r2SCAN+rVV10 run on CuAgGe2Te4 (Fmm2) finished: N(EF) = 0.23 per eV per atom
DFT (r2SCAN) run on Ni4Zr2HfGe4 (Immm) finished: N(EF) = 0.32 per eV per atom
DFT (r2SCAN) run on La2FeSn4 (Amm2) finished: N(EF) = 0.44 per eV per atom
DFT (r2SCAN) run on GaLa2Ge2 (C2/m) finished: N(EF) = 0.25 per eV per atom